Within DFT-r2SCAN, intermetallic Sc2AgAl3 in Fmmm is found to have a NN Ag–Al separation of 2.58 Å, a NN Sc–Al separation of 3.03 Å and a NN Sc–Ag separation of 3.04 Å.
the cadmium mercury zinc selenide Cd2HgZnSe4 in P-4m2 was studied in Stillinger-Weber (force field), where its minimum optical phonon frequency ω_min at the Γ point (imaginary modes negative) equals 54.13 cm-1.